Computed values

We ran PBEsol on NiPtCuW in I-4m2, #119 and found that its elastic Debye temperature is 309.0 K.

When ZnTi3B4 in Pmmm, #47 is calculated with PBEsol, the elastic Debye temperature is 902.1 K.

When GaAlPSb in P3m1 is calculated with PBEsol, the elastic Debye temperature is 335.8 K.

When AlIn3NSb3 in P3m1, #156 is calculated with r2SCAN, the elastic Debye temperature is 178.8 K.

We ran HSE06 on AlO in Imm2, #44 (at the lattice parameters of GaO) and found that its elastic Debye temperature is 621.0 K.

When NbRh2Zn in I4/mmm is calculated with PBEsol, the elastic Debye temperature is 384.9 K.

We ran PBEsol on AlNiRu2 in P4/mmm, #123 and found that its elastic Debye temperature is 509.6 K.

When NbSi in Pnma, #62 is calculated with PBEsol, the elastic Debye temperature is 523.1 K.